First-principles data

- Li4MgGe2S7 (Cc): r2SCAN ΔE_hull 0.0 meV/atom, cohesion energy 3.74 eV atom⁻¹, D_calc 2.43 g/cm³; vs expt.: Li4MgGe2S7 (monoclinic): density 2.446 g/cm³ (X-ray density)
- KCeMgBr6 (P-31c, no. 163): r²SCAN+U number of electrons in occupied 3p states per K atom 6.0, VBM-referenced center of mass of the occupied K 3p partial DOS -13.08 eV, number of electrons in occupied 5d states per Ce atom 1.6, number of electrons in occupied 4f states per Ce atom 1.2, VBM-referenced center of mass of the occupied Ce 4f partial DOS -0.13 eV, number of electrons in occupied 4p states per Br atom 5.5
- BaMg3TiN4 (Cm, no. 8), Al on the Mg site, Wyckoff position 2a at (0.65, 0, 0.83), chemical potentials most favourable to the defect: r²SCAN with HSE06 band edges (remark: further charges may be stable) charge-state +1 formation energy (EF at the VB maximum) -1.99 eV, charge-state 0 formation energy (EF at the VB maximum) 1.03 eV
- Fe5Ti3O12 (P1, no. 1): r²SCAN+U m*_DOS (electrons) 11 mₑ, conduction-band effective DOS at 300 K 8.8e+20 cm^-3, energy difference from the first conduction band to the next with the same spin 0.01 eV, energy of the opposite-spin conduction band minimum above the CBM 0.11 eV, effective hole mass 26 mₑ, DOS effective mass m*_DOS (holes) 9.5 mₑ
- AgCuZrS3 (Cmcm, no. 63): r2SCAN ΔE_hull 31 meV/atom, cohesion energy 4.52 eV atom⁻¹, D_calc 5.33 g/cm³
- Mn4RhPd3 (Pmmm, no. 47): r2SCAN (remark: metallic, and in good metals electrons carry most of the heat) Pugh ratio (K/G) 2.06, longitudinal sound velocity 5.13 km/s, shear wave velocity 2.78 km/s, average sound velocity 3.11 km/s, Debye temperature 379 K, minimal lattice thermal conductivity (k_min) 1.0 W/(m K)
- Pt5Ge (C2/m, no. 12): r2SCAN 11 component of the elastic stiffness tensor in Voigt notation 299 GPa, 12 component of the elastic stiffness tensor in Voigt notation 238 GPa, 13 component of the elastic stiffness tensor in Voigt notation 167 GPa, 22 component of the elastic stiffness tensor in Voigt notation 294 GPa, 23 component of the elastic stiffness tensor in Voigt notation 207 GPa, 33 component of the elastic stiffness tensor in Voigt notation 290 GPa
- TiNb2Pt (P42/mmc, no. 131): PET-OMat-S (machine-learned potential) frequency of the lowest Γ-point optical mode (negative values denote imaginary frequencies) 100.9 cm⁻¹
- non-crystalline Zn0.6In0.24W0.16O1.44: r²SCAN+rVV10 (remark: a learned potential made the glass) material density 6.398 g/cm³, tensile modulus 86.923 GPa, average coordination number of the cations 4.780, average bond length 2.019 Å, formation energy per atom (E_form) -1.801 eV atom⁻¹
- KTa14Si14N35 (P-6, no. 174): r²SCAN+rVV10 formation energy -1.30 eV atom⁻¹
- phospham (P212121, no. 19): r2SCAN largest linear electro-optic coefficient 2.71 pm/V, max. electro-optic FOM (n³r) 17.1 pm/V, max. EO figure of merit n³r/εr (εr parallel to the field) 2.45 pm/V
- MgCu8Zn2 (Immm, no. 71): r2SCAN average Mg Bader charge 1.55 e, average Cu Bader charge -0.25 e, average Zn Bader charge 0.21 e